r2SCAN+rVV10 predicts that 1T-TaSe2 (space group P-3m1) has a cell volume V (Z = 1) of 66.95 Å³.
r²SCAN predicts that tetragonal PdPt2Au (space group P4/nmm, no. 129) has a volume of the conventional unit cell of 125.8 Å³, a number of atoms in the cell of 8 and a volume per atom of 15.72 Å³.
r2SCAN+rVV10 predicts that tetragonal K2NaSb (space group P4/nmm, no. 129) has a unit cell volume of 259.7 Å³ and a number of formula units Z of 2.
PBEsol predicts that CaBi2 (space group Cmcm) has a unit-cell volume of 358.4 Å³, a number of atoms in the cell of 12 and a volume per atom of 29.87 Å³.